Computed values

DFT-HSE06 run on Mg2TeSe [Cm], F on Se's site, site 2a at 0.93 0 0.29 (remark: further charges may be stable) finished: (-1/+1) thermodynamic transition level above the valence band edge = 2.36 eV, (-1/+1) thermodynamic transition level below the conduction band edge = 0.65 eV